{"formula": "tetragonal chalcocite (Cu2S)", "case": "(101) slab, slab: large", "xc": "the study of adsorption in HSE06+D4 (starting from r2SCAN's structures)", "remark": "at this coverage", "energy of adsorption of hydrogen from D4-corrected HSE06 [eV]": 0.58}